DFT results

Q: What does DFT-r2SCAN give for rhombohedral CaSn₂ in R3̄m?
A: The shear modulus is 28.7 GPa, the Young's modulus is 69.8 GPa, the Poisson ratio is 0.22, the density is 4.88 g/cm³, the hydrostatic bulk modulus is 41.0 GPa and the universal anisotropy index is 0.03.

Task: estimate the r²SCAN+rVV10 result for orthorhombic AgBa₃In in Cmcm.
Answer: shear modulus 9.6 GPa, Young's modulus 24.2 GPa, Poisson ratio 0.27, density 5.09 g/cm³, hydrostatic bulk modulus 17.1 GPa and universal anisotropy index 0.38

Task: estimate the DFT-r2SCAN result for ScGaO3 in P63cm.
Answer: shear modulus 92.1 GPa, Young's modulus 239 GPa, Poisson ratio 0.30, density 4.97 g/cm³, hydrostatic bulk modulus 198 GPa and universal anisotropy index 0.25

Task: estimate the DFT-r2SCAN result for tetragonal CoInMn₂N in P4/mmm.
Answer: shear modulus 69.4 GPa, Young's modulus 176 GPa, Poisson ratio 0.27, density 7.72 g/cm³, hydrostatic bulk modulus 125 GPa and universal anisotropy index 0.02

Q: What does DFT-r2SCAN give for monoclinic Mg₂NiSi₂ in C2/m?
A: The shear modulus is 44.5 GPa, the Young's modulus is 116 GPa, the Poisson ratio is 0.30, the density is 3.45 g/cm³, the hydrostatic bulk modulus is 96.0 GPa and the universal anisotropy index is 1.2.

Task: estimate the DFT-r2SCAN result for tetragonal Ba₂ScSn₄Zn₃ in P4̄m2.
Answer: shear modulus 28.4 GPa, Young's modulus 71.5 GPa, Poisson ratio 0.26, density 6.12 g/cm³, hydrostatic bulk modulus 49.1 GPa and universal anisotropy index 0.36

Q: What does r²SCAN+U give for triclinic nickel(II) niobate in P1̄?
A: The shear modulus is 52.2 GPa, the Young's modulus is 133 GPa, the Poisson ratio is 0.27, the density is 5.06 g/cm³, the hydrostatic bulk modulus is 96.2 GPa and the universal anisotropy index is 0.13.

Task: estimate the r²SCAN+rVV10 result for PtBi2 in Pbca.
Answer: shear modulus 37.5 GPa, Young's modulus 99.5 GPa, Poisson ratio 0.33, density 13.1 g/cm³, hydrostatic bulk modulus 95.6 GPa and universal anisotropy index 0.25
Measurements on it find a density of 13.34 g/cm³ (pararammelsbergite, 298 K).

Task: estimate the DFT-r2SCAN result for tetragonal Cu₄P₂Y in P4₂/mnm.
Answer: shear modulus 61.3 GPa, Young's modulus 159 GPa, Poisson ratio 0.30, density 6.85 g/cm³, hydrostatic bulk modulus 132 GPa and universal anisotropy index 0.33

Q: What does r²SCAN+rVV10 give for orthorhombic Br₅CK₂OOs in Pnma?
A: The shear modulus is 6.4 GPa, the Young's modulus is 17.1 GPa, the Poisson ratio is 0.34, the density is 4.31 g/cm³, the hydrostatic bulk modulus is 16.8 GPa and the universal anisotropy index is 0.38.

Q: What does DFT-r2SCAN give for AgGa2Ge2As5 in C2?
A: The shear modulus is 38 GPa and the Young's modulus is 95 GPa.

Q: What does DFT-r2SCAN give for hexagonal CuGaHf in P6₃mc?
A: The shear modulus is 90 GPa and the Young's modulus is 221 GPa.